According to DFT (r2SCAN), CaCuN (P4$_{2}$/mmc, #131) has a volume of the unit cell (Z = 2) of 90.84 Å³ and a volume per atom of 15.14 Å³.

According to DFT-PBEsol, NaScAsH (P6$_{3}$mc, #186) has a volume of the unit cell (Z = 2) of 152.6 Å³.

According to Stillinger-Weber (force field), CdZnSeTe (P3m1, #156) has a volume of the unit cell of 223.0 Å³ and a number of atoms in the cell of 8.

At the DFT (r2SCAN) level, Mg$_{2}$TiO$_{3}$ (P$\bar{6}$m2, #187) shows a volume of the unit cell of 56.16 Å³ and a number of atoms in the cell of 6.